Calculated properties

[GGA-PBEsol] C₄HfTaV₂ (space group Cmmm): volume of the unit cell = 164.5 Å³, number of atoms in the cell = 16
[r²SCAN] Sc2InAlN4 (space group P4mm): volume of the unit cell = 88.94 Å³, number of formula units Z = 1, volume per atom = 11.12 Å³